LDA gives Sr₂Ni₅Zn₁₂ in R-3m (compare: elements) a V0 (LDA) of 14.34 Å3/atom and a formation energy in the local density approximation of -0.241 eV per atom.